Simulation summary

According to r2SCAN, ScGaHfO5 (P21/m) has a unit cell volume (16 atoms) of 194.9 Å³ and a volume per atom of 12.18 Å³.
According to HSE06, Cu2CaBaP2 (P-3m1) has a unit cell volume of 125.4 Å³, a number of formula units Z of 1 and a volume per atom of 20.91 Å³.
According to MACE-MPA-0 (machine-learned potential), Sc2O (P-3m1) has a unit cell volume of 46.29 Å³ and a number of atoms in the cell of 3.
According to rigid-ion Morse (force field), post-perovskite magnesium metagermanate has a unit cell volume of 187.9 Å³ and a number of atoms in the cell of 20.
According to r2SCAN, BaSrBi2O6 (P21) has a unit cell volume of 321.4 Å³ and a number of atoms in the cell of 20.
At the LDA level, CrB-type nickel monoboride shows a unit cell volume (8 atoms) of 61.30 Å³.
According to AM05, sodalite-type zinc monoxide has a unit cell volume of 175.7 Å³ and a number of formula units Z of 6.
According to r2SCAN, V4HfPa4Si3O28 (R3) has a unit cell volume (hexagonal axes, 120 atoms) of 2250 Å³ and a volume per atom of 18.75 Å³.
According to r²SCAN+rVV10, NbHf2Te2 (I4/mmm) has a unit cell volume of 240.1 Å³ and a number of formula units Z of 2.
At the PBEsol level, CdCaGe (P4/nmm) shows a unit cell volume of 138.0 Å³ and a number of formula units Z of 2.
According to EAM (force field), Ag3Pd2 (P4/mmm) has a unit cell volume of 163.3 Å³, a number of atoms in the cell of 10 and a volume per atom of 16.33 Å³.
According to r²SCAN+U, IrLiF4 (P21212) has a unit cell volume of 135.0 Å³ and a number of formula units Z of 2.
At the r²SCAN+D3 level, chromous fluoride (P21/c) (remark: D3 may have made this false) shows a unit cell volume (Z = 2) of 76.92 Å³ and a volume per atom of 12.82 Å³.
At the r²SCAN+rVV10 level, AlTi2Se4 (Pm) shows a unit cell volume (28 atoms) of 601.7 Å³.
At the MACE-MPA-0 (machine-learned potential) level, Hf4NbGa3 (I4/mmm) shows a unit cell volume (16 atoms) of 298.8 Å³.
According to r2SCAN, monoclinic thorium dicarbide has a unit cell volume (12 atoms) of 187.9 Å³.
According to r²SCAN+U, Ni5Ca4Te3O18 (C2/c) has a unit cell volume (120 atoms) of 1460 Å³ and a volume per atom of 12.17 Å³.
According to TM, K4SeS5 (Cm) has a unit cell volume (20 atoms) of 529.9 Å³.
According to WC, Ag (Fm-3m) has a unit cell volume (4 atoms) of 67.01 Å³.
At the rev-vdW-DF2 level, Ge2BiAsTe5 (P3m1) shows a unit cell volume of 263.7 Å³ and a number of formula units Z of 1.
At the mBEEF level, PdCu5V2 (P-4m2) shows a unit cell volume of 98.05 Å³ and a number of atoms in the cell of 8.
According to PET-OMat-S (machine-learned potential), Ir2Ru3Cu3 (P-3m1) has a unit cell volume (16 atoms) of 215.5 Å³.
According to optB88-vdW, Cu4BeO6 (R-3m) (remark: doubtful) has a unit cell volume (hexagonal axes, 33 atoms) of 380.7 Å³.
At the WC level, Cd4SeTe3 (Cmmm) shows a unit cell volume (16 atoms) of 418.2 Å³.
According to r2SCAN, TlCaSbI4Br2 (C2) has a unit cell volume (18 atoms) of 768.4 Å³.
At the PBEsol level, Sc2PAs (R-3m) shows a unit cell volume (hexagonal axes) of 227.7 Å³ and a number of formula units Z of 3.
According to r2SCAN, RhNi2Mg2Sc5 (P4/mbm) has a unit cell volume (Z = 2) of 386.0 Å³.
According to PBEsol, CrLi2F6 (P42/mnm) has a unit cell volume (18 atoms) of 184.5 Å³.
According to r²SCAN+rVV10, CdBiO2Cl (P21/m) has a unit cell volume of 185.3 Å³, a number of atoms in the cell of 10 and a volume per atom of 18.53 Å³.
According to PBEsol, Ag2SrSe2 (P-3m1) has a unit cell volume (5 atoms) of 118.8 Å³.
At the r2SCAN level, half-Heusler SnPtMg shows a unit cell volume of 249.7 Å³, a number of atoms in the cell of 12 and a volume per atom of 20.81 Å³.
According to PBEsol, HgRb2O2 (I4/mmm) has a unit cell volume (10 atoms) of 240.9 Å³.